V6Ga2C, (101) film, about 9 Å thick (on the ordered crystal's own axes), with W for the outermost V by HSE (remark: doubtful: this k-mesh is coarse for a metal) => work function 4.29 eV